Calculated properties

r²SCAN, Reuss's bound at 300 K predicts that Na2AuAs [Cmcm, No. 63] has a Reuss bulk modulus at 300 K by r2SCAN of 29 GPa. r²SCAN, Reuss's bound at 300 K predicts that BeAl2S4 [I-42m, No. 121] has a Reuss bulk modulus at 300 K by r2SCAN of 61 GPa. r²SCAN, Reuss's bound at 300 K predicts that AlWO4 [Immm, No. 71] has a Reuss bulk modulus at 300 K by r2SCAN of 246.6 GPa. r²SCAN, Reuss's bound at 300 K gives wurtzite AlP [P63mc] a Reuss bulk modulus at 300 K by r2SCAN of 89 GPa. Measurements on AlP (F-43m) find a bulk modulus of 95 GPa. r²SCAN, Reuss's bound at 300 K gives Li2BiSe2Br [P-3m1, No. 164] a Reuss bulk modulus at 300 K by r2SCAN of 29.3 GPa. r²SCAN, Reuss's bound at 300 K gives Yb2BeSi2O7 [P-421m] a Reuss bulk modulus at 300 K by r2SCAN of 113.8 GPa.